## AuTa2Ti (P4mm, No. 99)
r2SCAN results
volume of the conventional unit cell (4 atoms): 69.60 Å³
volume per atom: 17.40 Å³